Simulation summary

r²SCAN+rVV10 run on In2AlAs3 (I-4m2), neutral V_Al center, Al-rich finished: formation energy = 4.26 eV